We ran r²SCAN on InCsCl₂ [#63] and found that its volume of the unit cell is 571.0 Å³, its number of atoms in the cell is 16 and its volume per atom is 35.68 Å³.

We ran SevenNet-0 (machine-learned potential) on ordered Mg₀.₅Zn₀.₅Br₂ [#65] and found that its volume of the unit cell (12 atoms) is 345.7 Å³.

We ran PET-OMAD-S (machine-learned potential) on ScYBN₃ [#107] and found that its volume of the unit cell is 139.6 Å³ and its number of formula units Z is 2.

We ran r²SCAN on Co₆CrV [#187] and found that its volume of the unit cell is 87.60 Å³, its number of formula units Z is 1 and its volume per atom is 10.95 Å³.

We ran r2SCAN+rVV10 on C₆H₁₄N₈O₄S₂ [#15] and found that its volume of the unit cell is 1300 Å³ and its number of atoms in the cell is 136.

When BiTe [#225] is calculated with PET-OMat-S (machine-learned potential), the volume of the unit cell is 273.4 Å³ and the number of atoms in the cell is 8.

We ran r²SCAN on AlMo [#164] and found that its volume of the unit cell (6 atoms) is 90.66 Å³.

We ran GGA-PBE on Al₂Ni₉Tb [#141] and found that its volume of the unit cell is 607.2 Å³ and its number of formula units Z is 4.

We ran HSE12s on AlPt₂Lu [#225] and found that its volume of the unit cell is 276.7 Å³ and its number of formula units Z is 4.

We ran GGA-PBEsol on Sn₂Pb₄ZnMgSe₄S₄ [#6] and found that its volume of the unit cell is 392.2 Å³, its number of formula units Z is 1 and its volume per atom is 24.51 Å³.

We ran r²SCAN on orthorhombic ZrSrO₃ [#62] and found that its volume of the unit cell is 278.6 Å³ and its number of atoms in the cell is 20.

We ran r2SCAN+SOC on SnCuAg [#38] and found that its volume of the unit cell is 111.4 Å³ and its number of atoms in the cell is 6.